Simulation summary

Compound; Space group; Theory; Result
TaMo2N; P4/nmm; DFT (r2SCAN); computed energy band gap 0.00 eV
MgFeRh2C; P4/mmm; DFT (r2SCAN); "σ_abs/V for a small spherical nanoparticle in water at λ = 400–700 nm 14 μm²/μm³; σ_abs/V for a small spherical nanoparticle in water at λ = 700–1350 nm 4.8 μm²/μm³"